First-principles data

r2SCAN+rVV10 run on Sc(OH)I2·5H2O (P-1, triclinic) finished: energy separation between the two highest valence bands = 0.24 eV
HSE06 run on Cu4K4SeS3 (Imm2, orthorhombic), -2.4% biaxial strain parallel to (010) finished: minimum optical phonon frequency ω_min at the Γ point (imaginary modes negative) = 58.24 cm⁻¹
r2SCAN run on Te2O5 (P21, monoclinic), Te 3d core-level photoemission, reference: NiTe2, in space group 164 finished: core-level-to-VBM binding energy difference = 575.18 eV, binding energy shift ΔEB = 2.56 eV, initial-state contribution to the core-level shift = 0.67 eV, relaxation contribution to the binding energy shift = 1.89 eV
HSE06 run on GaInZnO4 (R3m, rhombohedral), tungsten-for-zinc substitution finished: avg. phonon energy (h⁺ capture at q = +3) = 78 meV
r2SCAN+rVV10 run on C16H12FNO5S (P-1, triclinic) finished: electric field gradient Vzz at N = -8.23 ×10²¹ V/m², EFG asymmetry parameter η at the N site = 0.14, magnitude of CQ(N) = 4.07 MHz, highest NQR transition frequency for N = 3.19 MHz, electric field gradient Vzz at S = 9.56 ×10²¹ V/m², EFG asymmetry parameter η at the S site = 0.17
LAK run on RuPtCuAl3 (I4/mmm) (remark: doubtful: it includes the strain energy of another functional's geometry) finished: E_mix (ref. Ru2CuAl3 and Pt2CuAl3, both P4/mmm) = -46.42 meV per atom
r2SCAN run on Ni5BaSb3 (Cmcm, orthorhombic) finished: electron occupation of the 5p subshell per barium atom = 6.0, barycentre of the filled part of the Ba 5p band referenced to the Fermi energy = -13.62 eV, electron occupation of the 3d subshell per nickel atom = 9.0, barycentre of the filled part of the Ni 3d band referenced to the Fermi energy = -1.79 eV, electron occupation of the 5s subshell per antimony atom = 1.6, barycentre of the filled part of the Sb 5s band referenced to the Fermi energy = -10.24 eV
r2SCAN run on Pd3Ni2Ti (Cmmm, orthorhombic) finished: unscreened Drude plasma frequency ħω_p = 3.94 eV, lowest of the three principal unscreened plasma energies = 3.16 eV, first (lowest) plasmon energy = 10.20 eV, −ε′/ε″ (633 nm) = 0.06, percentage of solar radiation absorbed by an opaque slab = 36 %, daylight transmission at 10 nm thickness = 12 %
r2SCAN run on Er2O2(CN2) (P-3m1), at 300 K finished: force from third-order IFCs as % of that from second-order IFCs at classical thermal displacements = 15, four-phonon share of heat-carrying phonon scattering in per cent = 12, tunnelling contribution as a percentage of thermal conductivity = 3
r2SCAN with HSE06 band edges run on WMg3O6 (R-3, rhombohedral), fluorine-for-oxygen substitution, 18f position, fractional coordinates 0.02, 0.2, 0.4, synthesis conditions most favouring the defect (remark: further charges may be stable) finished: energy of formation for net charge +1 with the electron chemical potential at the VBM = -3.15 eV, energy of formation for net charge 0 with the electron chemical potential at the VBM = 0.43 eV
r2SCAN run on YTiC2 (P63/mmc) finished: yttrium 4d density of states at the Fermi energy per eV per yttrium atom = 0.53, titanium 3d density of states at the Fermi energy per eV per titanium atom = 0.63, carbon 2p density of states at the Fermi energy per eV per carbon atom = 0.046
HSE06 run on Sc6ZnS4 (Cmcm, orthorhombic) finished: calculated band-gap energy = 0.00 eV
r2SCAN+rVV10 with HSE06 band edges run on CdInPSe (R3m), P on Se's site, in the growth that favours it most finished: energy of defect formation with the Fermi level at the gap centre = 0.61 eV
r2SCAN run on InAuTiZr (P4mm, tetragonal) finished: ε2^inter(3 eV) = 14, ε2^inter(5 eV) = 13
r2SCAN+rVV10 run on SnB2O3F2 (P31m, trigonal), self-trapped hole (STH) finished: trapping energy E_trap = 0.83 eV, energy level above the valence band maximum = 2.10 eV, structural distortion energy ΔE_dist = 1.27 eV, hopping barrier = 0.39 eV
r2SCANh run on AlLiH4 (P21/c, monoclinic) finished: mean reaction energy for full H2 release = 0.50 eV per molecule, maximum mass loss as H2 = 10.62 %
r2SCAN+rVV10 run on SrCaSnCl6 (P42nm) finished: electric field gradient Vzz at Sr = 2.61 ×10²¹ V/m², EFG asymmetry parameter η at the Sr site = 0.49, magnitude of CQ(Sr) = 19.3 MHz, highest NQR transition frequency for Sr = 3.15 MHz, electric field gradient Vzz at Ca = -0.87 ×10²¹ V/m², EFG asymmetry parameter η at the Ca site = 0.76
r2SCAN run on Al5P4Sb (I-4) finished: mean atomic volume = 22.0 Å³/atom
PBEsol run on InZnNb4Hf4 (Cmmm, orthorhombic) finished: vL (polycrystal) = 4.227 km/s, polycrystalline shear wave velocity = 2.093 km/s, elastic-constant Debye temperature TD = 261.9 K
r2SCAN run on Sc8C3NSe3 (R-3m, rhombohedral) finished: electric field gradient Vzz at Se = -5.83 ×10²¹ V/m², EFG asymmetry parameter η at the Se site = 0.50
r2SCAN+rVV10 run on Hf7SiO16 (P1, triclinic) finished: density ρ = 9.56 g/cm³, signed distance to the hull of all other phases (positive above) = 94 meV per atom, cohesive energy Ec = 7.73 eV/atom
HSE06 run on CaSr3O4 (Cmmm, orthorhombic), fluorine-for-oxygen substitution, Wyckoff 4i, at 0 0.26 0 in direct coordinates finished: (+1/0) thermodynamic transition level above the valence band edge = 4.79 eV, donor ionization energy (+1/0) = 0.02 eV
r2SCAN+U run on Cr2AlScO6 (R3, rhombohedral), at T = 600 K finished: heat-carrier mean free path (median) = 26 nm, median phonon group velocity (heat-carrying modes) = 4.7 km/s, median relaxation time τ of the heat carriers = 5.0 ps
r2SCAN+SOC run on In2WZr3C2 (P3m1, trigonal) finished: average DOS within approximately ±0.2 eV of the Fermi level = 0.372 states/eV per atom